triclinic Ba11Ta6S26 (space group P1) was studied in r2SCAN meta-GGA, where its Eg (r2SCAN, no SOC) equals 0.94 eV.
Within r2SCAN meta-GGA, C22H26N4O2S2 (space group P-1) is found to have an Eg (r2SCAN, no SOC) of 2.79 eV.